Computed values

At the r2SCAN level, ZrGe [Pnma] shows a mass density of 7.23 g/cm³, an E_hull (compound itself excluded from the hull) of -28 meV atom⁻¹, an atomisation energy per atom of 5.65 eV atom⁻¹ and a density of states at the Fermi level of 0.17 per eV per atom.
At the r2SCAN level, Li3Ni2In3O8 [No. 22] shows a mass density of 6.15 g/cm³, an E_hull (compound itself excluded from the hull) of 27 meV atom⁻¹ and an atomisation energy per atom of 4.47 eV atom⁻¹.
At the r2SCAN level, LuMnB4 [Cmmm] shows a mass density of 8.19 g/cm³, an E_hull (compound itself excluded from the hull) of -92 meV atom⁻¹, an atomisation energy per atom of 6.08 eV atom⁻¹ and a density of states at the Fermi level of 0.28 per eV per atom.
At the PBE level, GdPtSb [P-62m] shows a mass density of 11.39 g/cm³, an E_hull (compound itself excluded from the hull) of 151 meV atom⁻¹, an atomisation energy per atom of 5.00 eV atom⁻¹ and a density of states at the Fermi level of 0.54 per eV per atom.
At the PBE level, CsSnF3 [No. 198] shows a mass density of 3.61 g/cm³, an E_hull (compound itself excluded from the hull) of 27 meV atom⁻¹ and an atomisation energy per atom of 3.97 eV atom⁻¹.
At the r2SCAN level, HfMoCr [No. 74] (no spin) shows a mass density of 11.09 g/cm³, an atomisation energy per atom of 5.17 eV atom⁻¹ and a density of states at the Fermi level of 0.52 per eV per atom.
At the r2SCAN+U level, La2MgVO6 [No. 14] shows a mass density of 6.22 g/cm³ and an E_hull (compound itself excluded from the hull) of -26 meV atom⁻¹.
At the r2SCAN level, CsZnVF6 [No. 74] shows a mass density of 4.26 g/cm³, an E_hull (compound itself excluded from the hull) of -22 meV atom⁻¹ and an atomisation energy per atom of 4.42 eV atom⁻¹.
According to r2SCAN, SrCu3Sn4O12 [Im-3] has a mass density of 6.89 g/cm³, an E_hull (compound itself excluded from the hull) of 19 meV atom⁻¹ and an atomisation energy per atom of 4.70 eV atom⁻¹.
According to PBE, HfVSi [No. 129] has a mass density of 8.89 g/cm³, an E_hull (compound itself excluded from the hull) of -79 meV atom⁻¹, an atomisation energy per atom of 6.18 eV atom⁻¹ and a density of states at the Fermi level of 0.43 per eV per atom.
According to LDA, Sc3Zr3CoBi2 [P-62m] has a mass density of 7.77 g/cm³ and a density of states at the Fermi level of 1.53 per eV per atom.
According to r2SCAN+rVV10, Gd2RuC2Br [No. 38] has a mass density of 7.52 g/cm³, an atomisation energy per atom of 6.07 eV atom⁻¹ and a density of states at the Fermi level of 0.26 per eV per atom.
At the r2SCAN+rVV10 level, KH4ClF4 [No. 5] shows a mass density of 2.05 g/cm³ and an atomisation energy per atom of 3.32 eV atom⁻¹.
At the r2SCAN level, Cu3ZrF13 [No. 8] shows a mass density of 3.78 g/cm³, an E_hull (compound itself excluded from the hull) of 63 meV atom⁻¹ and an atomisation energy per atom of 3.99 eV atom⁻¹.
According to LDA, SmPb2Sn [P4/mmm] has a mass density of 10.73 g/cm³ and a density of states at the Fermi level of 0.58 per eV per atom.
According to r2SCAN, ScZrSi3 [No. 59] has a mass density of 4.24 g/cm³, an atomisation energy per atom of 5.47 eV atom⁻¹ and a density of states at the Fermi level of 0.447 per eV per atom.
At the r2SCAN+rVV10 level, PbMnTeI2 [P3m1] shows a mass density of 6.26 g/cm³, an E_hull (compound itself excluded from the hull) of 50 meV atom⁻¹ and an atomisation energy per atom of 3.03 eV atom⁻¹.
At the r2SCAN level, LaMoAsO [P4/nmm] shows a mass density of 7.21 g/cm³, an E_hull (compound itself excluded from the hull) of -16 meV atom⁻¹, an atomisation energy per atom of 5.79 eV atom⁻¹ and a density of states at the Fermi level of 0.34 per eV per atom.
According to PBE, KEuI3 [No. 63] has a mass density of 4.25 g/cm³, an E_hull (compound itself excluded from the hull) of 6 meV atom⁻¹ and an atomisation energy per atom of 2.93 eV atom⁻¹.
According to r2SCAN, NaCaAs [No. 62] has a mass density of 2.89 g/cm³, an E_hull (compound itself excluded from the hull) of 34 meV atom⁻¹ and an atomisation energy per atom of 3.03 eV atom⁻¹.
At the r2SCAN level, NaW3O9 [No. 164] shows a mass density of 7.13 g/cm³, an E_hull (compound itself excluded from the hull) of 1 meV atom⁻¹, an atomisation energy per atom of 6.22 eV atom⁻¹ and a density of states at the Fermi level of 0.13 per eV per atom.
In the lab, Mg2NiH4 (C2/c) shows a density of 2.72 g/cm³. According to r2SCAN, Mg2NiH4 [No. 70] has a mass density of 2.88 g/cm³, an E_hull (compound itself excluded from the hull) of 145 meV atom⁻¹ and an atomisation energy per atom of 2.64 eV atom⁻¹.
At the r2SCAN level, Li2FeVO4 [No. 20] shows a mass density of 4.44 g/cm³, an E_hull (compound itself excluded from the hull) of 60 meV atom⁻¹, an atomisation energy per atom of 5.20 eV atom⁻¹ and a density of states at the Fermi level of 0.25 per eV per atom.
Experiment gives CaB2O4 (calciborite, Pccn) a density of 2.87 g/cm³ (single crystal, X-ray density, X-ray diffraction). At the r2SCAN level, CaB2O4 [No. 82] shows a mass density of 3.16 g/cm³, an E_hull (compound itself excluded from the hull) of 93 meV atom⁻¹ and an atomisation energy per atom of 6.53 eV atom⁻¹.
In experiments on FeTe (P4/nmm), the density is 6.8 g/cm³. At the r2SCAN level, FeTe [No. 38] shows a mass density of 7.06 g/cm³, an E_hull (compound itself excluded from the hull) of 192 meV atom⁻¹ and a density of states at the Fermi level of 0.65 per eV per atom.
According to r2SCAN, Ta4Co5As5 [No. 82] has a mass density of 10.43 g/cm³, an E_hull (compound itself excluded from the hull) of -50 meV atom⁻¹ and an atomisation energy per atom of 5.43 eV atom⁻¹.
According to r2SCAN+rVV10, LaAu3O6 [No. 12] has a mass density of 9.27 g/cm³ and an atomisation energy per atom of 4.41 eV atom⁻¹.
At the r2SCAN level, NaAsTe2 [No. 15] shows a mass density of 4.63 g/cm³, an E_hull (compound itself excluded from the hull) of 19 meV atom⁻¹ and an atomisation energy per atom of 2.56 eV atom⁻¹.
At the r2SCAN level, ClF5 [No. 79] shows a mass density of 2.48 g/cm³, an E_hull (compound itself excluded from the hull) of 5 meV atom⁻¹ and an atomisation energy per atom of 1.61 eV atom⁻¹.
At the r2SCAN level, CsNaH2 [P4/mmm] shows a mass density of 2.73 g/cm³, an E_hull (compound itself excluded from the hull) of 82 meV atom⁻¹ and an atomisation energy per atom of 1.80 eV atom⁻¹.
At the r2SCAN+rVV10 level, Cs2TlBiBr6 [No. 87] shows a mass density of 4.78 g/cm³, an E_hull (compound itself excluded from the hull) of 25 meV atom⁻¹ and an atomisation energy per atom of 2.91 eV atom⁻¹.
In experiments on TiCl3 (hexagonal), the density is 2.64 g/cm³ (298 K). In experiments on TiCl3 (phase not stated), the cohesive energy is 3.93 eV per atom (heats of formation). At the PBE level, TiCl3 [No. 12] shows a mass density of 2.31 g/cm³, an E_hull (compound itself excluded from the hull) of 27 meV atom⁻¹ and an atomisation energy per atom of 4.04 eV atom⁻¹.